{"compound": "Ca4In2Al", "space_group": "R-3m", "method": "r2SCAN", "width of hyperbolic range [eV]": 0.00, "mean interband ε2 from 800 to 2500 nm": 33}
{"compound": "CaNi5Ga7", "space_group": "Imm2", "method": "r2SCAN", "width of hyperbolic range [eV]": 0.00, "mean interband ε2 from 800 to 2500 nm": 50}
{"compound": "Zr3Mo", "space_group": "P4/mmm", "method": "r2SCAN", "width of hyperbolic range [eV]": 0.00, "mean interband ε2 from 800 to 2500 nm": 43}
{"compound": "Pd2AgAu3", "space_group": "P4/mmm", "method": "r2SCAN", "width of hyperbolic range [eV]": 0.00, "mean interband ε2 from 800 to 2500 nm": 24}
{"compound": "SrNb3Se6", "space_group": "P6_3/mcm", "method": "r2SCAN+rVV10", "width of hyperbolic range [eV]": 0.08, "mean interband ε2 from 800 to 2500 nm": 0.04}
{"compound": "BaCu3Ga2", "space_group": "Cmcm", "method": "r2SCAN", "width of hyperbolic range [eV]": 0.00, "mean interband ε2 from 800 to 2500 nm": 41}
{"compound": "La2CuZn", "space_group": "P4/mmm", "method": "r2SCAN", "width of hyperbolic range [eV]": 0.00, "mean interband ε2 from 800 to 2500 nm": 30}
{"compound": "Na2PdPb", "space_group": "C2/m", "method": "r2SCAN", "width of hyperbolic range [eV]": 0.00, "mean interband ε2 from 800 to 2500 nm": 25}